vdW-DF2 predicts that Al3ScN4 in P3m1, No. 156 (+1% biaxial strain in the (0001) plane) has a mean atomic volume of 12.1 Å³/atom. r2SCAN meta-GGA gives the (112) face of Ga2Au2Sr in P4/nmm, No. 129 a WF of 3.60 eV. r2SCAN meta-GGA gives V8Ni2O15 in C2/c, No. 15 a calculated bandgap of 0.00 eV. PBE0 gives an Al–Ga defect pair (AlSn–GaSn) in tetragonal rutile stannic oxide an E_b for Al(Sn)^{×} + Ga(Sn)′ ⇌ (Al(Sn)–Ga(Sn))′ (> 0 is attractive) of 0.38 eV and an E_b for Al(Sn)′ + Ga(Sn)′ ⇌ (Al(Sn)–Ga(Sn))′′ (> 0 is attractive) of -0.40 eV. r2SCAN meta-GGA predicts that Ga2Al3As3Sb2 in Imm2 has a lowest zone-center optical phonon frequency (negative if imaginary) of 55.07 cm-1. r2SCAN meta-GGA gives Ni2Y6Sb in Immm, No. 71 a small-sphere absorption in water over the 400–700 nm range of 18 μm²/μm³ and a small-sphere absorption in water over the 700–1350 nm range of 6.5 μm²/μm³. r2SCAN meta-GGA gives Ir4HfY3 in P4/mmm, No. 123 a stiffness matrix element C11 of 194 GPa, a stiffness matrix element C12 of 131 GPa, a stiffness matrix element C13 of 130 GPa, a stiffness matrix element C33 of 224 GPa, a stiffness matrix element C44 of 60.5 GPa and a stiffness matrix element C66 of 57.9 GPa. r2SCAN meta-GGA predicts that SrNpP2O8 in Cmce, No. 64 has a closest P–O contact distance of 1.52 angstrom, a closest Np–O contact distance of 2.21 angstrom and a closest Sr–O contact distance of 2.61 angstrom. DFT-LDA predicts that Bi2BaO6 in P-31m, No. 162 has a CBM effective mass of 0.43 mₑ. r2SCAN meta-GGA predicts that the (100) face of MgSiSb2 in I-42d, No. 122 has an E_surf of 0.63 J/m2. GW (G₀W₀@r²SCAN) predicts that two-layer pseudowollastonite (calcium metasilicate) has a calculated largest energy gap near the Fermi level of 7.277 eV and a calculated HOMO-LUMO gap of 7.277 eV. r²SCAN+rVV10 with HSE06 band edges gives O on Sb's site in ZnAlSbTe in R3m a (+/-) transition level above the valence band of 0.81 eV, a (+/-) transition level below the conduction band of 1.24 eV, a (-/3-) transition level above the valence band of 2.00 eV and a (-/3-) transition level below the conduction band of 0.05 eV.